DFT results

Crystal	Symmetry	Functional	Result
ZrPt	Pnma, no. 62	r2SCAN	interband ε2 at 0.5 eV 51; interband ε2 at 0.75 eV 37; interband ε2 at 1 eV 26; interband ε2 at 1.25 eV 24; interband ε2 at 1.5 eV 23; interband ε2 at 2 eV 21
Ca3InSn2	P4/mmm, no. 123	r2SCAN	interband ε2 at 3 eV 9.1; interband ε2 at 5 eV 5.1
La3PdCu2In3	P-62m, no. 189	r2SCAN	interband ε2 at 3 eV 11; interband ε2 at 5 eV 6.4
Ti4Nb3Al	P4/mmm, no. 123	r2SCAN	interband ε2 at 3 eV 16; interband ε2 at 5 eV 11
Ba2Ni2Si	R-3m, no. 166	r²SCAN+rVV10	interband ε2 at 3 eV 8.0; interband ε2 at 5 eV 4.3
Y4Ru2Ag	R-3m, no. 166	r2SCAN	interband ε2 at 0.5 eV 51; interband ε2 at 0.75 eV 47; interband ε2 at 1 eV 36; interband ε2 at 1.25 eV 26; interband ε2 at 1.5 eV 27; interband ε2 at 2 eV 20
FeN2Se2	C2/m, no. 12	r²SCAN+rVV10	interband ε2 at 3 eV 6.5; interband ε2 at 5 eV 3.0
Y4Mg7Si6	C2/m, no. 12	r2SCAN	interband ε2 at 3 eV 17; interband ε2 at 5 eV 7.6
Pd6Ag5Au	Cmmm, no. 65	r2SCAN	interband ε2 at 0.5 eV 16; interband ε2 at 0.75 eV 15; interband ε2 at 1 eV 19; interband ε2 at 1.25 eV 18; interband ε2 at 1.5 eV 16; interband ε2 at 2 eV 13
K2CuTe2	C2/m, no. 12	r²SCAN+rVV10	interband ε2 at 0.5 eV 8.8; interband ε2 at 0.75 eV 14; interband ε2 at 1 eV 6.4; interband ε2 at 1.25 eV 10; interband ε2 at 1.5 eV 1.5; interband ε2 at 2 eV 0.17
matlockite-type europium oxychloride	-	r2SCAN	interband ε2 at 3 eV 0.68; interband ε2 at 5 eV 0.12
TiCu2Al3	Cmmm, no. 65	r2SCAN	interband ε2 at 0.5 eV 32; interband ε2 at 0.75 eV 24; interband ε2 at 1 eV 22; interband ε2 at 1.25 eV 19; interband ε2 at 1.5 eV 20; interband ε2 at 2 eV 19
Y2ZrPt9	P4/mmm	r2SCAN	interband ε2 at 0.5 eV 13; interband ε2 at 0.75 eV 14; interband ε2 at 1 eV 10; interband ε2 at 1.25 eV 21; interband ε2 at 1.5 eV 16; interband ε2 at 2 eV 31
Y5BiP4	R-3m	r2SCAN	interband ε2 at 3 eV 9.7; interband ε2 at 5 eV 9.0
MgZr2Ir2	P4/mbm, no. 127	r2SCAN	interband ε2 at 3 eV 15; interband ε2 at 5 eV 13
Au3Sn2Bi2	C2/m, no. 12	r²SCAN+rVV10	interband ε2 at 0.5 eV 68; interband ε2 at 0.75 eV 47; interband ε2 at 1 eV 42; interband ε2 at 1.25 eV 43; interband ε2 at 1.5 eV 38; interband ε2 at 2 eV 25